First-principles data

(100) ZrCoSi surface [P4/nmm], 9.3 Å film; PBEsol; electronic density of states near the Fermi level (within about 0.2 eV): 0.707 states/eV per atom
D022 tantalum trialuminide; r2SCAN; 11 component of the elastic stiffness tensor in Voigt notation: 269 GPa; 12 component of the elastic stiffness tensor in Voigt notation: 105 GPa; 13 component of the elastic stiffness tensor in Voigt notation: 59.7 GPa; 33 component of the elastic stiffness tensor in Voigt notation: 302 GPa; 44 component of the elastic stiffness tensor in Voigt notation: 117 GPa; 66 component of the elastic stiffness tensor in Voigt notation: 148 GPa